DFT results

O2 Rb1 Tb1 (R3̄m, no. 166) by r2SCAN (remark: 4f moments left out) -> total magnetic moment 0.00 μB/formula unit
Ba2 Ir1 Ni1 O6 (C2/m, no. 12) by r2SCAN+U -> net magnetic moment 0.00 μB per formula unit
O12 Sr3 Tc4 (R3̄m, no. 166) by r2SCAN -> net magnetic moment 0.00 μB/formula unit
Cu1 Li6 N3 Ni2 (R3̄, no. 148) by r2SCAN -> magnetic moment per formula unit 0.00 μB